DFT results

We ran rev-vdW-DF2 on ε-GaTe (No. 187) and found that its conventional cell volume is 245.4 Å³, its number of formula units Z is 4 and its volume per atom is 30.68 Å³. We ran DFT-r2SCAN on WMoRhPt (No. 47) and found that its volume of the conventional unit cell is 59.71 Å³ and its number of atoms in the cell is 4. When Ti₃N (No. 182) is calculated with DFT-PBEsol, the volume of the conventional unit cell (8 atoms) is 107.7 Å³. We ran optB88-vdW on Nb and found that its unit cell volume is 36.46 Å³ and its number of atoms in the cell is 2. We ran DFT-PBEsol on Lu2S3 (R-3) and found that its unit cell volume (hexagonal axes, Z = 6) is 715.9 Å³ and its volume per atom is 23.86 Å³. We ran PET-OMAD-S+D3(BJ) (machine-learned potential) on AlB₃N₄ (No. 25) and found that its unit-cell volume is 76.68 Å³ and its number of atoms in the cell is 8. When BeZnS₂ (No. 33) is calculated with DFT-PBEsol, the unit-cell volume is 263.9 Å³ and the number of atoms in the cell is 16. We ran DFT-PBEsol on Cs₂Pb₂Cl₅Br (No. 65) and found that its conventional cell volume is 724.9 Å³, its number of atoms in the cell is 20 and its volume per atom is 36.25 Å³. We ran DFT-PBEsol on Pt₅NiSnSi₂ (No. 119) and found that its conventional cell volume (Z = 2) is 288.9 Å³ and its volume per atom is 16.05 Å³. When ZnHg₂S₂Se (No. 36) is calculated with PET-OMat-S (machine-learned potential), the unit-cell volume (24 atoms) is 616.7 Å³ and the volume per atom is 25.70 Å³. We ran rVV10 on Cd₃Sn₂CuO₆ (No. 99) and found that its unit cell volume is 191.9 Å³ and its number of formula units Z is 1. We ran DFT-HSE06 on BaYSe₂Cl (No. 123) and found that its cell volume V is 156.6 Å³ and its number of atoms in the cell is 5.